Computed values

According to DFT-r2SCAN, Bi<sub>2</sub>BeTi<sub>4</sub> (I4/mcm, #140) (remark: the magnetic order is undecided) has a magnetic moment per atom of 0.54 μB per atom.
According to rev-vdW-DF2, Fe3PbSn2 (P6/mmm) (remark: not the ground state) has a magnetic moment per atom of 0.94 μB per atom.
At the DFT-PBEsol level, Co<sub>5</sub>NbTi<sub>4</sub> (P4/mmm, #123) shows a magnetic moment per atom of 0.18 μB per atom.
At the r2SCAN0 level, BaSi2O5 (C2/c) shows a magnetic moment per atom of 0.00 μB per atom.
At the r2SCAN+rVV10 level, CaCdSi2P4 (C2) shows a magnetic moment per atom of 0.00 μB per atom.
According to DFT-r2SCAN, VMnCuO<sub>4</sub> (Cmcm, #63) has a magnetic moment per atom of 0.00 μB per atom.
At the DFT-r2SCAN level, Al<sub>16</sub>Ti<sub>16</sub>Hf<sub>15</sub>Sc (P-3m1, #164) (remark: the magnetic order is undecided) shows a magnetic moment per atom of 0.00 μB per atom.
According to DFT-r2SCAN, BaPd2As2 (P4/mmm) has a magnetic moment per atom of 0.00 μB per atom.
According to r2SCAN+rVV10, ScCoPtAg (Pmmm) has a magnetic moment per atom of 0.27 μB per atom.
At the DFT-r2SCAN level, Hg3Cd4Te6I2 (P3m1) shows a magnetic moment per atom of 0.00 μB per atom.
According to HSEsol, CaSrGe (Pnma, #62) has a magnetic moment per atom of 0.00 μB per atom.
According to r2SCAN+U, VMnFrF<sub>6</sub> (Imma, #74) has a magnetic moment per atom of 0.00 μB per atom.
According to DFT-PBEsol, Au<sub>2</sub>Ce<sub>2</sub>O<sub>2</sub>TeS (Imma, #74) has a magnetic moment per atom of 0.09 μB per atom.
At the DFT-PBEsol level, Pt<sub>9</sub>CoMn<sub>2</sub> (P-3m1, #164) (remark: not the ground state) shows a magnetic moment per atom of 0.95 μB per atom.
At the r2SCAN+rVV10 level, Ag2Al2Te3S (C2) shows a magnetic moment per atom of 0.00 μB per atom.
At the DFT-r2SCAN level, Zn4SeS3 (Amm2) shows a magnetic moment per atom of 0.00 μB per atom.
According to r2SCANh, Pt<sub>31</sub>GeS<sub>32</sub> (Imm2, #44) has a magnetic moment per atom of 0.00 μB per atom.
According to DFT-r2SCAN, Ni<sub>5</sub>Co<sub>3</sub> (P2/m, #10) has a magnetic moment per atom of 1.15 μB per atom.
At the DFT-r2SCAN level, In<sub>2</sub>PdLa<sub>6</sub> (P-62m, #189) shows a magnetic moment per atom of 0.14 μB per atom.
At the DFT-HSE06 level, BaTe<sub>3</sub>O<sub>8</sub> (C2/c, #15) shows a magnetic moment per atom of 0.00 μB per atom.
According to DFT-r2SCAN, ZnNi<sub>14</sub>V (P4/mmm, #123) has a magnetic moment per atom of 0.44 μB per atom.
At the DFT-r2SCAN level, SnCoFeCuGe (Pmma, #51) shows a magnetic moment per atom of 0.39 μB per atom.
According to r2SCAN+rVV10, C<sub>4</sub>H<sub>16</sub>Ga<sub>2</sub>MnN<sub>4</sub>S<sub>4</sub> (C2/c, #15) has a magnetic moment per atom of 0.00 μB per atom.
At the DFT-r2SCAN level, SnGaY<sub>4</sub>O (Cmcm, #63) shows a magnetic moment per atom of 0.10 μB per atom.
At the DFT (LDA) level, FeNa<sub>2</sub>Br<sub>4</sub> (Cmmm, #65) (UUD spin structure) shows a magnetic moment per atom of 0.19 μB per atom.
According to TASK, S4 V1 W1 (R3m) has a magnetic moment per atom of 0.16 μB per atom.
At the DFT-r2SCAN level, RhSr<sub>4</sub>H<sub>7</sub> (C2/m, #12) shows a magnetic moment per atom of 0.07 μB per atom.
According to r2SCAN+rVV10, VSe (P6<sub>3</sub>/mmc, #194) has a magnetic moment per atom of 0.00 μB per atom.
According to r2SCAN+rVV10, PdGaS3 (Pnnm) has a magnetic moment per atom of 0.00 μB per atom.
At the DFT-HSE06 level, a (0001) thin film of AlFe<sub>2</sub> (thickness ≈ 10 Å, indexed as {111} in the underlying cubic cell, Mn substituted for the outermost Fe) shows a magnetic moment per atom of 1.95 μB per atom.
According to optB88-vdW, Sn<sub>3</sub>VSe<sub>5</sub>Te<sub>3</sub> (P3m1, #156) has a magnetic moment per atom of 0.11 μB per atom.
According to DFT-r2SCAN, Cu<sub>3</sub>TiHf (P4/nmm, #129) has a magnetic moment per atom of 0.00 μB per atom.